Calculated properties

Be3P4O13 in P4_12_12 by DFT-r2SCAN => net magnetic moment μ 0.00 μ_B/atom
BeMgS4 in P2_1/c by DFT-r2SCAN => net magnetic moment μ 0.00 μ_B/atom
W2O3(BO3)2 in Pc by DFT-r2SCAN => net magnetic moment μ 0.00 μ_B/atom
Pd2AcSi2 in I4/mmm by DFT-r2SCAN => net magnetic moment μ 0.00 μ_B/atom